At the HSE06 hybrid DFT level, Ag2 Al1 B1 O4 (space group I-4, no. 82) shows a theoretical band gap of 2.5 eV.